Calculated properties

orthorhombic SrCoGa4 (space group Pmma) was studied in DFT (r2SCAN), where its states at the Fermi level per eV per atom of its element (Sr 4d) equals 0.22, its states at the Fermi level per eV per atom of its element (Co 3d) equals 0.62, its states at the Fermi level per eV per atom of its element (Ga 4s) equals 0.029 and its states at the Fermi level per eV per atom of its element (Ga 4p) equals 0.24. Within v2-sregTM, rhombohedral Mg2CdZnO4 (space group R-3m) (remark: doubtful) is found to have a hole mass (harmonic mean over directions) of 1.133 m_e.